crystal; space group; theory; result
CaNiF6; R-3; LDA; cell volume V (hexagonal axes, Z = 3) 278.4 Å³
Au-Cu-In compound Au3Cu2In; No. 187; PBEsol; cell volume V (6 atoms) 96.47 Å³
Ga4AlBN6; No. 146; r2SCAN+rVV10; cell volume V (hexagonal axes, Z = 3) 365.3 Å³
BaIrAs2; Cmcm; PET-OMAD-S (machine-learned potential); unit cell volume (16 atoms) 355.3 Å³
GeS2; No. 58; optB88-vdW; "volume of the conventional unit cell (Z = 2) 138.9 Å³; volume per atom 23.15 Å³"
GaAlAs2 (gallium aluminum arsenide); No. 156; PBEsol; "conventional cell volume 91.00 Å³; number of formula units Z 1; volume per atom 22.75 Å³"
In2GaAlS6 (indium gallium aluminum sulfide); No. 146; PBE; "unit cell volume (hexagonal axes) 612.7 Å³; number of atoms in the cell 30"
Ta2C (tantalum carbide); No. 60; SevenNet-l3i5 (machine-learned potential); "conventional cell volume 169.7 Å³; number of formula units Z 4"
In2SnSe; Pmm2; MACE-MPA-0 (machine-learned potential); "unit cell volume 134.8 Å³; number of atoms in the cell 4"
ScCu2Al; Fm-3m; PBEsol; "volume of the unit cell 230.7 Å³; number of formula units Z 4"
Ga2Al2Sb3As; Fmm2; PBEsol; "volume of the conventional unit cell 874.3 Å³; number of formula units Z 4; volume per atom 27.32 Å³"
HfW2TaSi4 (hafnium tungsten tantalum silicide); No. 6; PET-OMat-S (machine-learned potential); "conventional cell volume (16 atoms) 244.5 Å³; volume per atom 15.28 Å³"
double perovskite Sr2NiTeO6; No. 12; PBEsol; "unit cell volume 244.4 Å³; number of formula units Z 2"
Hf3ZrSb2As2; No. 156; PET-MAD-S 1.6 (machine-learned potential); "conventional cell volume 174.6 Å³; number of formula units Z 1"
Li2RuO3 (lithium ruthenium oxide); No. 12; r2SCAN; cell volume (Z = 4) 208.8 Å³
Sr2Au15Sn2; R-3m; r2SCAN; cell volume (hexagonal axes, Z = 3) 1174 Å³
Ti5ZnAl3; P63/mcm; r2SCAN; unit-cell volume (18 atoms) 290.9 Å³
TiIr2NbO8 (titanium iridium niobium oxide); No. 65; PBE; "conventional cell volume 269.2 Å³; number of formula units Z 2; volume per atom 11.22 Å³"
Ti-Fe compound Ti5Fe; No. 123; AM05; volume of the conventional unit cell (6 atoms) 91.19 Å³
Zr6Ti12O; R-3m; r2SCAN; "cell volume V (hexagonal axes) 1055 Å³; number of atoms in the cell 57"
Pb5Se2I6; No. 12; r2SCAN+rVV10; "cell volume 963.7 Å³; number of formula units Z 2; volume per atom 37.07 Å³"
TiGeO4; No. 88; HSE06; "unit-cell volume 225.1 Å³; number of formula units Z 4; volume per atom 9.378 Å³"
Pd-Fe compound PdFe; No. 166; PBEsol; "unit cell volume (hexagonal axes, 6 atoms) 79.93 Å³; volume per atom 13.32 Å³"
TiNbSi2 (titanium niobium silicide); No. 26; r2SCAN; "cell volume (8 atoms) 120.3 Å³; volume per atom 15.04 Å³"